Simulation summary

HSE06 predicts that NiZrSe2 [P3m1] has a computed minimum direct band gap of 0.94 eV.
r2SCAN+rVV10 predicts that Cu3Te2 [P4mm] has an average volume per atom of 19.2 Å³ per atom.
r2SCAN gives Ba2ThMn2Sb4 [C2/m] a largest site-resolved magnetic moment of 4.23 μ_B, a saturation magnetization of 0.00 T and a ferromagnetic stabilization energy relative to the lowest competing magnetic order of -156 meV per magnetic atom.
at 0 K, r2SCAN+rVV10 predicts that NaSrAs [P-62m] has a largest clamped electro-optic coefficient of 2.26 pm/V, a constant-strain EO figure of merit n³r in the most favorable direction of 44.6 pm/V and a highest ratio of constant-strain n³r to relative permittivity along the field of 2.92 pm/V.
PBE0 predicts that Ba2ZrTiO6 [Pmm2] has a computed E_g^dir of 4.514 eV.
r2SCAN predicts that NbIr3 [Pm-3m] has a formation energy of -0.68 eV/atom.
PET-OMAD-S (machine-learned potential) gives tetragonal TlInSe2 [I4/mcm] a min. optical phonon freq. at Γ (imag. as negative) of 17.70 cm^-1.
r2SCAN predicts that the (1 1 0) face of L10 PdAu (12.0-Å-thick slab) has a work function φ of 5.30 eV.